Calculations on NiB on Ge(001) with r²SCAN with HSE06 band edges (remark: this method failed its lab check) yield a Schottky barrier to the conduction band of 0.63 eV and a Schottky barrier to the valence band of 0.03 eV.
With r²SCAN with spin–orbit coupling, we obtain for AgMnSe$_{2}$ in P$\bar{3}$m1 an orbital contribution to the Ag magnetic moment with spins oriented along [0.02 0.01 1] of 0.006 μB and an orbital magnetic moment of silver with spins along the b axis of 0.006 μB.
With HSE06, we obtain for Be$_{2}$Sn$_{2}$P$_{3}$As in C2 (ε$_{biax}$ = +1.2% in the (001) plane) a computed minimum direct band gap of 1.615 eV.
Calculations on NiPS3 in R-3 (at 300 K) with r²SCAN+rVV10 yield a κ$_{L}$ along a in a single 100 nm grain of 7.6 W/mK, an intragrain lattice thermal conductivity along b for a grain size of 100 nm of 7.6 W/mK and a grain-interior phonon thermal conductivity parallel to c at 100 nm grain size of 0.88 W/mK.
Calculations on fcc Au (111) on trigonal CaCd$_{2}$P$_{2}$ (0001) with r²SCAN+rVV10 yield a shortest interfacial contact distance of 2.61 Å and an interfacial dipole shift of 1.31 eV.
Calculations on TiTaFeCo in F$\bar{4}$3m (ε$_{biax}$ = -2% in the (001) plane) with mBEEF yield a DOS near E$_{F}$ (about ±0.2 eV) of 0.627 states/eV per atom, a Fermi velocity averaged over the Fermi surface of 3.486 10⁵ m/s, a spin polarisation near the Fermi level of 54.53 %, a largest single-site spin moment (m$_{max}$) of 1.371 μB, a strain energy E$_{s}$ of 12.53 meV per atom and an average of the two in-plane principal stresses (tension taken as positive) of -6.808 GPa.
Calculations on C$_{13}$H$_{21}$BrN$_{2}$O in P$\bar{1}$ with HSE06 yield a computed E$_{g}$ of 4.64 eV.
With r2SCAN, we obtain for Ti$_{2}$NbMo$_{3}$ in Imma a reflectance at a wavelength of 450 nm of 55 %, a reflectance at a wavelength of 550 nm of 53 %, a reflectance at a wavelength of 633 nm of 55 % and a reflectance at a wavelength of 650 nm of 55 %.
With HSE06 with spin–orbit coupling, we obtain for CuBe$_{2}$GaTe$_{4}$ in I$\bar{4}$2m an undoped Seebeck coefficient at 900 K of -19 uV/K.
With r²SCAN+U, we obtain for Ca$_{2}$Fe$_{2}$O$_{7}$ in Fd$\bar{3}$m a NN Fe–O separation of 1.89 Å and a NN Ca–O separation of 2.15 Å.
With r2SCAN, we obtain for CaGeSe$_{2}$ in Pmc2$_{1}$ a mean atomic volume of 23.9 Å³/atom.
With HSEsol, we obtain for InGaO$_{3}$ in P6$_{1}$ (-2% axial strain in the [0001] direction) a computed minimum direct band gap of 3.564 eV. Experiment gives unstrained InGaO3 (β-Ga2O3 type, C2/m) a band gap of 3.3 eV (approximate).
Calculations on ferroelectric LiNbO$_{3}$ with r2SCAN yield a shear modulus of 67.1 GPa, a modulus of elasticity in tension of 169 GPa, a transverse contraction ratio of 0.26, a mass density of 4.64 g/cm3, a modulus of hydrostatic compression of 116 GPa and an A$_{U}$ of 0.20. In the lab, it shows a shear modulus of 66.86 GPa (trigonal, single crystal, 298 K, Hill average of single-crystal constants, adiabatic, ultrasonic pulse), a Young's modulus of 170 GPa, a Poisson's ratio of 0.25, a density of 4.64 g/cm³ (298 K) and a bulk modulus of 112 GPa.
With PET-OMat-S (machine-learned potential), we obtain for Co$_{3}$PtNi$_{2}$ in I4$_{1}$/amd (ε$_{biax}$ = -1.2% in the (001) plane) a mean atomic volume of 11.6 Å³/atom.
With MACE-MPA-0 (machine-learned potential), we obtain for Ni3RhAl6 in Amm2 a polycrystalline transverse sound velocity of 2.637 km/s and an elastic-constant Debye temperature T$_{D}$ of 377.1 K.
Calculations on Rb$_{2}$Ti$_{4}$O$_{9}$ in C2/m with r2SCAN yield a number of electrons in occupied 4p states per Rb atom of 6.0, a Rb 4p-band center vs. VBM (occupied states) of -8.79 eV, a number of electrons in occupied 3d states per Ti atom of 2.0, a Ti 3d-band center vs. VBM (occupied states) of -2.64 eV, a number of electrons in occupied 2p states per O atom of 4.9 and an O 2p-band center vs. VBM (occupied states) of -1.88 eV.